First-principles data

At the r²SCAN level, trigonal BaLaPd₂Zn₂ in P3̄m1, No. 164 shows a width of the hyperbolic region of 0.00 eV and a mean imaginary dielectric constant ε₂ due to interband transitions at wavelengths of 800 to 2500 nm of 31.
According to r²SCAN, apatite-type Ca₅V₃O₁₂F (remark: has imaginary modes; without LO-TO splitting) has a highest Γ-point phonon frequency of 944 cm^-1.